First-principles data

NaLi2Rh3S6 [#148] by HSE06 hybrid DFT → calculated lowest direct band-gap energy E_dir 2.149 eV, m_h* (harmonic average over directions) 1.466 m0
Rb2CaSn2Se4 [#12], (010) surface, 4.2 Å film by HSE06 hybrid DFT → calculated lowest direct band-gap energy E_dir 1.831 eV
luzonite Ga0.75Al0.25As by CAM-B3LYP → calculated lowest direct band-gap energy E_dir 3.919 eV; vs measured: Ga0.75Al0.25As (alloy, F-43m): band gap = 1.81 eV (film, 300 K, direct, reflectivity)
MgO [Pm-3m] by HSE06 hybrid DFT → calculated lowest direct band-gap energy E_dir 5.354 eV; vs measured: MgO (Fm-3m): band gap = 7.8 eV (direct)